When Au3Sn4 [R-3m] is calculated with GGA-PBEsol, the unit-cell volume (hexagonal axes, 21 atoms) is 492.5 Å³.